* monoclinic cerium niobate: r2SCAN+U electrons per atom (filled shells, O 2p) 4.8, band centre from the valence band top (filled shells, O 2p) -4.80 eV
* Pt4AlSi3 in Pm: DFT (r2SCAN) mean interband ε2 from 800 to 2500 nm 8.9
* rhombohedral CTcV₂ in R-3m, No. 166: DFT (r2SCAN) shear modulus 88 GPa, Young's modulus 238 GPa
* C18H10Cl2O2Se2 in P-1, at 2 GPa: DD-RSH-CAM calculated band gap 2.41 eV
* orthorhombic FGeN in Cmc2₁, No. 36: r2SCAN+rVV10 exfoliation energy 26.0 meV/Å², exfoliation energy 68 meV/atom, exfoliation energy from a better stacking 27.9 meV/Å², layer ionisation energy 8.89 eV, layer electron affinity 5.06 eV
* triclinic Fe₂Li₃O₅ in P-1, No. 2: r2SCAN+U density 4.09 g/cm³, energy above competing phases 3 meV/atom
* monoclinic Cu₂GeMgSTe₃ in Cm, No. 8: hybrid DFT (HSE06) calculated band gap 1.04 eV
* orthorhombic Cd₂SeTe in Pmc2₁, No. 26, (010)-oriented surface, 7.7-Å-thick slab: DFT (LDA) surface electron affinity 4.50 eV